SCAN gives Ru5Co3Al8 (Pmmm) a unit cell volume (16 atoms) of 198.5 Å³ and a volume per atom of 12.41 Å³.